Computed values

DFT-PBEsol predicts that the (100) surface of PbO2 [Pnma] (16.3 Å film) has a DOS near E_F (about ±0.2 eV) of 0.169 states/eV per atom.
MS-PBEl gives Zr3Co2Cu3 [P-62m] (under uniaxial strain of -2.25% in the [0001] direction, other dimensions fixed) a DOS near E_F (about ±0.2 eV) of 0.831 states/eV per atom.
r²SCAN+rVV10 gives PdTa2Te5Se [Cm] a DOS near E_F (about ±0.2 eV) of 0.208 states/eV per atom.
WC predicts that HfTa4W5 [P4/mmm] (+3.6% shear strain between [100] and [001]) has a DOS near E_F (about ±0.2 eV) of 0.888 states/eV per atom.
r²SCAN+rVV10 predicts that Ca2La2Rh [P4/mmm] has a DOS near E_F (about ±0.2 eV) of 0.877 states/eV per atom.
HSEsol gives MoPt5 [Cmmm] a DOS near E_F (about ±0.2 eV) of 0.726 states/eV per atom.
DFT (LDA) gives Sr3Ca4Zn [P4/mmm] a DOS near E_F (about ±0.2 eV) of 1.117 states/eV per atom.
r²SCAN-L gives Ba2LaSbO6 [P4/mmm] (lattice fixed to that of Ba2TlSbO6) a DOS near E_F (about ±0.2 eV) of 0.189 states/eV per atom.